DFT results

With DD-RSH-CAM, we obtain for a neutral S vacancy (site 4 of 4) in Cd5ZnS4Se2 in P3m1 (36-atom cell) a calculated largest spacing between adjacent energy levels near the Fermi level of 2.033 eV and a calculated HOMO-LUMO energy gap ΔEHL of 2.033 eV.

Calculations on a magnesium atom occupying an yttrium lattice site in Rb2TbYO4 in P-3m1, #164 with r2SCAN with HSE06 band edges yield a full width at half maximum of the emission band at 300 K for electron capture at charge 0 of 0.65 eV.

With r2SCAN, we obtain for CaAsF5 in P21/c a minimum As–F interatomic distance of 1.76 angstrom and a minimum Ca–F interatomic distance of 2.19 angstrom.

Calculations on La2CS in R-3m with r2SCAN yield an electric field gradient (EFG) Vzz at lanthanum nuclei of 0.03 ×10²¹ V/m², an electric field gradient (EFG) Vzz at carbon nuclei of 0.47 ×10²¹ V/m², an electric field gradient asymmetry η at the carbon nucleus of 0.00, an electric field gradient (EFG) Vzz at sulfur nuclei of 0.16 ×10²¹ V/m², an electric field gradient asymmetry η at the sulfur nucleus of 0.00 and a magnitude of the S quadrupole coupling constant of 0.276 MHz.